Simulation summary

r2SCAN+rVV10 predicts that tetragonal BiCa4SSb in I4mm has a G of 26.6 GPa, a Young modulus of 66.1 GPa, a Poisson's ratio (μ) of 0.24, a D_calc of 4.00 g cm⁻³, a hydrostatic bulk modulus of 42.6 GPa and a universal anisotropy factor AU of 1.1.